r2SCAN+rVV10 run on monoclinic (C3H10N)(BF4) (space group P21/m) finished: magnetization M = 0.00 μB/atom
PBE run on tetragonal CaSm2S2F4 (space group I4/mmm) (remark: 4f moments left out) finished: magnetization M = 0.00 μB/atom
PBE run on hexagonal Ta2V3B10 (space group P6/mmm) finished: magnetization M = 0.00 μB/atom
HSEsol run on orthorhombic CsNa3CdTe3 (space group Pmm2) finished: magnetization M = 0.00 μB/atom
r²SCAN run on Ir2ZnAl (space group Fm-3m) finished: magnetization M = 0.00 μB/atom
r2SCAN+rVV10 run on rhombohedral Rh3Te8 (space group R-3) finished: magnetization M = 0.00 μB/atom
r2SCAN+U run on trigonal BiFeO3 (bismuth ferrite) (space group P31c) finished: magnetization M = 0.00 μB/atom [observed: BiFeO3 (perovskite): saturation moment per atom 0.01 μB (in a saturating field, 5 K, weak ferromagnetism of canted antiferromagnet, epitaxial film, SQUID magnetometry)]
r²SCAN run on cubic TaCo3 (space group Pm-3m), in the TaIr3 lattice finished: magnetization M = 0.93 μB/atom
r²SCAN run on Al4Si2C5 (space group R-3m) finished: magnetization M = 0.00 μB/atom
r²SCAN run on rhombohedral HfNb4SnC4 (space group R3m) finished: magnetization M = 0.00 μB/atom
optB86b-vdW run on orthorhombic Li19Cu6Cl17 (space group Cmmm) finished: magnetization M = 0.00 μB/atom
r²SCAN run on rhombohedral Na2S5 (sodium pentasulfide) (space group R-3) finished: magnetization M = 0.00 μB/atom
r²SCAN run on monoclinic SrGa2GeO6 (space group C2/m) finished: magnetization M = 0.00 μB/atom
PBEsol run on tetragonal MoIrCo2 (space group P4/mmm), in the TaIrCo2 lattice finished: magnetization M = 0.18 μB/atom
r2SCAN+rVV10 run on monoclinic Th3O2Te3Cl2 (space group P21/m) finished: magnetization M = 0.00 μB/atom
PBE run on monoclinic NaSbO2 (sodium antimonite) (space group P21/c) finished: magnetization M = 0.00 μB/atom